HfZrO4 (Pc), F on O's site next to La on Hf's site, an ordered alloy
functional: HSE
remark: the host may rearrange around F_O–La_Hf(+2); shallow levels aren't counted
highest stable charge: 2 e

w-aluminium nitride, vacant N site paired with a Ge atom occupying an Al lattice site (Va_N–Ge_Al)
functional: HSE
remark: shallow levels aren't counted
highest stable charge: 3 e